Computed values

Within optPBE-vdW, Be2Si2N3Sb in C2 is found to have a cell volume of 225.7 Å³ and a number of atoms in the cell of 16.
Within SCAN, NaSbN2 in #166 is found to have a cell volume (hexagonal axes, Z = 3) of 149.3 Å³.
Mg7ZnSe8 in Cmmm was studied in r2SCAN, where its cell volume equals 649.2 Å³ and its number of formula units Z equals 2.
CsBr2F in P4/mmm was studied in AM05, where its cell volume (4 atoms) equals 134.9 Å³.
BiPd2As in #187 was studied in PET-OMAD-S (machine-learned potential), where its cell volume (Z = 1) equals 78.54 Å³ and its volume per atom equals 19.64 Å³.
Al2Mg28CuNaO32 in #65 was studied in r2SCANh, where its cell volume equals 1180 Å³ and its number of formula units Z equals 2.
Within r2SCAN+D4, PH6N in #8 is found to have a cell volume (Z = 2) of 175.7 Å³.
Within PBEsol, Hg3Te2S in #5 is found to have a cell volume (Z = 4) of 672.7 Å³ and a volume per atom of 28.03 Å³.
Within r2SCAN+SOC, GaCuAg2F6 in #12 is found to have a cell volume of 270.5 Å³ and a number of atoms in the cell of 20.
MnMoNb6 in #65 was studied in PBEsol, where its cell volume (16 atoms) equals 261.1 Å³ and its volume per atom equals 16.32 Å³.
Within MACE-MPA-0 (machine-learned potential), CoIr9Ru2 in #123 is found to have a cell volume of 169.3 Å³ and a number of formula units Z of 1.
GdLiS2O8 in #118 was studied in PBE+U, where its cell volume equals 355.0 Å³ and its number of formula units Z equals 2.